First-principles data

* Al5Sr3P [Cmcm]: DFT-r2SCAN formation energy -0.47 eV/atom
* Ga2InSc5 [I4/mcm]: DFT-r2SCAN electrons per atom (filled shells, Ga 4s) 1.2, band centre from the Fermi level (filled shells, Ga 4s) -6.49 eV, electrons per atom (filled shells, Ga 4p) 2.8, band centre from the Fermi level (filled shells, Ga 4p) -1.97 eV
* In4CuZr5 [P4/mmm]: DFT-r2SCAN field gradient Vzz (Cu) -0.58 ×10²¹ V/m², field gradient's asymmetry (Cu) 0.00, quadrupole coupling size (Cu) 3.10 MHz, highest NQR line (Cu) 1.55 MHz
* Al2GaFe3 [Pmmm]: DFT-r2SCAN volume 12.6 Å³/atom
* diamond cubic Si [Fd-3m], Ge on Si's site next to interstitial Cl: DFT-HSE06 net spin moment (charge +1) 0 μB, net spin moment (charge 0) 1 μB
* rhombohedral Mo4GaS8: DFT-HSE06 sizes of the largest moments within atomic spheres (Mo) 0.18 μB
* Ba2TlNaBr6 [R3]: r2SCAN+rVV10 electron density of states mass 1.8 m_e, effective density of conduction states at 300 K 6e+19 per cm³, distance to the next conduction band 0.57 eV, hole mass 8.7 m_e, hole density of states mass 8.8 m_e, effective density of valence states at 300 K 6.5e+20 per cm³
* (101)-oriented Ni4Ti2HfSb4 surface [I-42m], terminated by Sb over Ni, from the bulk band edges: DFT-HSE06 surface electron affinity 4.12 eV
* CuSr2O2Br [R-3m], N incorporated on the O sublattice (N_O), in the growth that favours it most: r2SCAN with HSE06 band edges formation energy with Fermi level in mid gap 3.59 eV
* Ni3Mg2B [R-3m], Al incorporated on the Ni sublattice (Al_Ni), 1 in 12: DFT-PBEsol density of states within about 0.4 eV of the Fermi level 0.417 states/eV per atom
* ZnBiO2I [I4mm]: DFT-HSE06 calculated smallest direct gap 2.859 eV
* Ga5Mn2Nb [I4/mmm]: DFT-r2SCAN resistivity times mean free path along worst axis 22.2 ×10⁻¹⁶ Ω m², spin polarisation of current 10 %
* ZnIn2Te3Se [P1]: r2SCAN+rVV10 (remark: without LO-TO splitting) highest zone-center phonon 197 cm-1
* MnMo6Te6 [C2/m]: r2SCAN+rVV10 elastic constant (C44) 4.4 GPa, elastic constant (C55) 21.5 GPa, elastic constant (C66) 20.1 GPa, elastic constant (C15) 0.9 GPa, elastic constant (C25) -1.0 GPa, elastic constant (C35) -2.6 GPa
* Al2O3 [Pbca], at 300 K: DFT-r2SCAN cubic forces at classical thermal displacements percent of harmonic 10, four phonon percent of heat carrying phonons scattering 3, tunnelling percent of conductivity 6
* V3SiN [Cmcm]: DFT-r2SCAN bulk modulus 237 GPa